Simulation summary

Ta2NbIr3 [Imma] by r²SCAN → colour CIELAB (L*) 77, colour CIELAB (a*) 2, colour CIELAB (b*) -4, colour CIELAB (C*) 4
PtPd2Sb [P4/mmm, #123] by r²SCAN → colour CIELAB (L*) 83, colour CIELAB (a*) -1, colour CIELAB (b*) 3, colour CIELAB (C*) 3
BeZr2P [P21/m, #11] by r²SCAN → colour CIELAB (L*) 73, colour CIELAB (a*) 2, colour CIELAB (b*) 2, colour CIELAB (C*) 3
AlZrFe2 [Fm-3m, #225] by r²SCAN → colour CIELAB (L*) 73, colour CIELAB (a*) 6, colour CIELAB (b*) -5, colour CIELAB (C*) 7